First-principles data

Within r2SCAN, YLaCu (Cmcm) is found to have a minimum optical phonon frequency ω_min at the Γ point (imaginary modes negative) of 54.80 cm^-1.

CuCd2InS4 (I-42m) (at 300 K) was studied in r2SCAN, where its κ_L equals 7.9 W/(m·K), its lattice thermal conductivity without isotope scattering equals 8.0 W/(m·K), its phonon thermal conductivity κ_ph in grains of size 100 nm equals 3.3 W/(m·K), its phonon thermal diffusivity D_ph equals 4.8 mm²/s, its C_V equals 1.65 MJ/(m³ K) and its heat-capacity-weighted anharmonic phonon linewidth as a percentage of frequency equals 1.9.

GeSb4Te6I2 (C2221) was studied in r2SCAN, where its crystal density equals 5.60 g/cc, its energy relative to competing phases equals 36 meV/atom and its cohesive energy equals 2.47 eV per atom.

TaNi6Al (P4/mmm, No. 123) was studied in r2SCAN, where its elastic constant C11 equals 330 GPa, its elastic constant C12 equals 168 GPa, its elastic constant C13 equals 173 GPa, its elastic constant C33 equals 313 GPa, its elastic constant C44 equals 152 GPa and its elastic constant C66 equals 145 GPa.

Within r2SCAN+rVV10, Fm-3m NdSb(100) on Pm-3m BaZrO3(100) is found to have a minimum distance across the interface d_min of 2.49 angstrom and a dipole-induced potential shift at the interface of 1.54 eV.

Within r2SCAN, Ra2BaSr3Se6 (Cm, No. 8) is found to have a hole effective mass m_h* harmonically averaged over directions of 0.502 mₑ, a maximum zone-centre phonon frequency ω_max of the modelled cell of 172.0 cm^-1 and an enthalpy of mixing ΔH_mix from the P-3m1 end members RaSr2Se3 and RaBa2Se3 of 5.866 meV/atom.

Antisite Ba on the Cs sublattice in Dion–Jacobson layered perovskite CsBa2Ta3O10 (defect formation energy minimized over growth conditions) was studied in r2SCAN with HSE06 band edges (remark: further charges may be stable), where its formation energy (E_F = E_g/2) equals -1.78 eV.

IrRhCdPb (F-43m, No. 216) (same cell size and shape as IrRhCdGa) was studied in r2SCAN, where its calculated VBM–CBM gap equals 0.00 eV.

Mg3Zn2O5 (C2/m, No. 12) (-0.75% biaxial strain parallel to (010)) was studied in DSH, where its calculated VBM–CBM gap equals 6.14 eV.

Within r2SCAN, ScNi3Si2 (P6/mmm, No. 191) is found to have a d_NN(Ni–Si) of 2.31 angstrom and a d_NN(Sc–Si) of 2.86 angstrom.

Within HSE06, LiTaN2 (I-42d, No. 122) is found to have a calculated VBM–CBM gap of 3.03 eV.

Within r2SCAN, Co5B16 (Pmma) (at 600 K) (remark: metallic, and in good metals electrons carry most of the heat; the lattice part leaves out scattering by electrons, so may be too high) is found to have an a-axis lattice thermal conductivity of a single 100 nm grain of 3.9 W/(m·K), a κ_L along b in a single 100 nm grain of 7.7 W/(m·K) and a phonon thermal conductivity in the c direction inside one 100 nm grain of 5.1 W/(m·K).

Within r2SCAN+rVV10, KCdSb (P4/nmm, No. 129) is found to have a convex hull distance ΔE_hull of 6 meV/atom, a cohesive energy of 2.20 eV per atom, a crystal density of 4.82 g/cc and an energy of formation including the spin-orbit interaction of -0.514 eV per atom.

Mo substituting for Cr in CrAuSe4 (P2/m) (1 in 4) was studied in r2SCAN, where its net spin magnetisation per cell equals 0.001 μB and its largest local magnetic moment (spin contribution) equals 3.047 μB.

Within band alignment in G0W0 (on r2SCAN's bands), the (001) surface of Pb3(BO3)2 (C2/m) is found to have a surface ionization energy (G0W0) of 6.43 eV and an EA (G0W0, most stable surface) of 2.06 eV.

NaLiNi(PO4)F (P2_1/c, No. 14) (at a temperature of 600 K) was studied in r2SCAN+U, where its median free path of the heat carriers equals 6.4 nm, its median phonon group velocity (heat-carrying modes) equals 3.3 km/s and its median phonon lifetime (heat-carrying modes) equals 1.8 ps.